According to DFT (r2SCAN), Ti6AlC4 (Cmcm) has a phonon-limited resistivity at 300 K along the most conductive direction (r2SCAN) of 20.37 μΩ·cm.
According to DFT (r2SCAN), hexagonal Ti4B2C2O (P-6m2) has a phonon-limited resistivity at 300 K along the most conductive direction (r2SCAN) of 20.45 μΩ·cm.
At the DFT (r2SCAN) level, rhombohedral Sc3Mg7N2 (R-3m) shows a phonon-limited resistivity at 300 K along the most conductive direction (r2SCAN) of 9.54 μΩ·cm, a ratio of the largest to the smallest principal resistivity calculated with r2SCAN of 10.56, a Ziman resistivity ρe-ph at T = 77 K (r²SCAN) of 1.27 μΩ·cm, a temperature coefficient of resistivity (TCR) due to electron-phonon scattering at 300 K, calculated with r2SCAN of 0.411 % per K, a Drude mean free time of electrons at 300 K from the r2SCAN functional of 22.0 fs and a plasma energy ħω_p (r2SCAN) of 4.04 eV.